silver mercury chloride Ag2HgCl4 [I-42m] by r2SCAN+rVV10 → mean electron mass 0.37 m_e
LiLuO2 [I41/amd] by AM05 → mean electron mass 0.42 m_e
Zn3Ga2Se6 [R3], +2% biaxial strain in the (10-10) plane by LDA (VWN) → mean electron mass 0.11 m_e
lutetium rhodium fluoride LuRhF7 [P2_1] by r2SCAN → mean electron mass 21.00 m_e
lithium erbium tin sulfide Li3Er3SnS8 [R-3m] by r2SCAN → mean electron mass 0.33 m_e
Y2Pd2O5 [P42/m] by SCAN+rVV10 → mean electron mass 1.50 m_e
BaCO3 (barium carbonate) [R3m] by r2SCAN → mean electron mass 1.10 m_e
In2GaAl3Sb6 [P-4m2] by AK13 (remark: doubtful) → mean electron mass 0.10 m_e
silver scandium vanadium oxide AgScV2O7 [C2] by r2SCAN → mean electron mass 2.90 m_e
calcium lead sulfide Ca2PbS3 [P-3m1] by MS1 → mean electron mass 0.38 m_e
In2GaSe2S [P3m1], pressurized to 1.5 GPa by GLLB-SC → mean electron mass 0.14 m_e
Bi2OTe2 [P4/nmm], at 2 GPa by rev-vdW-DF2 → mean electron mass 0.19 m_e
potassium scandium selenide KScSe4 [P4/nbm] by r2SCAN+rVV10 → mean electron mass 0.66 m_e
Ca3Al2O6 (tricalcium aluminate) [I4/mmm] by HSE06 → mean electron mass 0.56 m_e
Ag2SiSTe2 [Cmc2_1] by r2SCAN → mean electron mass 0.17 m_e
Ge2Bi2S5 [Cm] by r2SCAN → mean electron mass 0.33 m_e